First-principles data

YbCs2Cl4 in I4/mmm (pressurized to 4.5 GPa) was studied in HSE06+BSE (remark: doubtful: the pseudopotential, basis or grid may have caused an error), where its binding energy E_bind of the lowest momentum-direct exciton equals 0.922 eV. Within HSE06+BSE, SiO2 in P6322 (+1.6% uniaxial deformation along [0001]) is found to have a binding energy E_bind of the lowest momentum-direct exciton of 1.339 eV and a refractive index at 589 nm including excitonic effects of 1.508. Measurements on unstrained SiO2 (quartz, P3121) find a refractive index of 1.54 (at 633 nm). Measurements on unstrained SiO2 (α-quartz, P3121) find an exciton binding energy of 0.6 eV (single crystal, approximate, absorption edge minus first exciton peak). GeO2 in C2221 was studied in HSE06+BSE, where its binding energy E_bind of the lowest momentum-direct exciton equals 1.192 eV and its refractive index at 589 nm including excitonic effects equals 1.720. Experiment gives GeO2 (quartz, P3121) a refractive index of 1.735. monoclinic RbCN was studied in G0W0+BSE, where its binding energy E_bind of the lowest momentum-direct exciton equals 3.114 eV, its excitation energy of the lowest-lying bright excitonic state equals 6.300 eV and its refractive index at 589 nm including excitonic effects equals 1.470. Within HSE06+BSE, S in C2/c (under +4.5% shear between [010] and [001]) is found to have a binding energy E_bind of the lowest momentum-direct exciton of 0.670 eV and an excitation energy of the lowest-lying bright excitonic state of 2.467 eV.